Computed values

Within r2SCAN, W4MnSi3 (space group I4/mcm) is found to have an enthalpy of formation of -0.21 eV atom⁻¹.

Within r²SCAN+rVV10, rhombohedral PaNa8O6 (space group R-3) is found to have an enthalpy of formation of -2.00 eV atom⁻¹.

Within revPBE, orthorhombic VOCl (space group Pmmn) (remark: it relaxed far from the starting structure) is found to have an enthalpy of formation of -1.71 eV atom⁻¹. Experiment gives it a formation enthalpy of -607 kJ/mol (298.15 K).

BiSbNb2O8 (space group Cm) (1 + 1 superlattice) was studied in r²SCAN+rVV10, where its enthalpy of formation equals -2.35 eV atom⁻¹.

Within r²SCAN+rVV10, rhombohedral Sn3FeCu2S8 (space group R-3m) is found to have an enthalpy of formation of -0.51 eV atom⁻¹.

Within r²SCAN+rVV10, orthorhombic InYBa2Te5 (space group Cmc21) is found to have an enthalpy of formation of -1.57 eV atom⁻¹.

Within TM, TlPS2Se2 (space group C2) is found to have an enthalpy of formation of -0.19 eV atom⁻¹.

Within LDA, trigonal Sn3Cu7Au2 (space group P3m1) (remark: doubtful: it includes the strain energy of another functional's geometry) is found to have an enthalpy of formation of 0.11 eV atom⁻¹.